DFT results

- trigonal hafnium zirconium titanium nitride HfZrTiN3 (space group No. 156): RPBE cell volume (Z = 1) 68.28 Å³
- cubic intermetallic PtCu (space group No. 221): PBE cell volume 27.62 Å³, number of formula units Z 1
- hexagonal lanthanum oxide (space group No. 164): PET-MAD-S 1.6 (machine-learned potential) cell volume (5 atoms) 81.51 Å³, volume per atom 16.30 Å³
- InAl3P2Sb2 (space group P3m1): PET-OMat-S (machine-learned potential) cell volume 214.2 Å³, number of formula units Z 1, volume per atom 26.77 Å³
- TaNb6 (space group I4/mmm): SevenNet-0 (machine-learned potential) cell volume (Z = 2) 256.0 Å³
- eskolaite (chromia): vdW-DF2 cell volume (hexagonal axes, 30 atoms) 308.7 Å³
- cubic intermetallic Ir3Ga7 (space group No. 229): r²SCAN cell volume 674.0 Å³, number of formula units Z 4
- tetragonal intermetallic Y3Au2In (space group No. 123): HSEsol cell volume (Z = 1) 141.7 Å³
- monoclinic LiBe4In4Al5Si6N20 (space group No. 7): r²SCAN cell volume 819.2 Å³, number of formula units Z 2, volume per atom 10.24 Å³
- tetragonal intermetallic TiVNb6 (space group No. 123): PET-MAD-S 1.6 (machine-learned potential) cell volume 140.3 Å³, number of formula units Z 1
- cubic francium barium strontium fluoride Fr2BaSrF6 (space group No. 225): PET-MAD-S 1.6 (machine-learned potential) cell volume 967.3 Å³, number of formula units Z 4, volume per atom 24.18 Å³
- monoclinic In3Al2P3As2 (space group No. 8): PET-OMat-S (machine-learned potential) cell volume 502.4 Å³, number of formula units Z 2